DFT results

Formula	Symmetry	System	Method	Remark	Harmonic average of the effective mass of holes over crystal directions [m₀]
tetragonal AuInS2	P42/m	(001) in-plane biaxial strain of -0.5%	MGGAC	doubtful	1.607
trigonal NaCuCdS2	P3m1	at 3 GPa	TASK	doubtful	0.473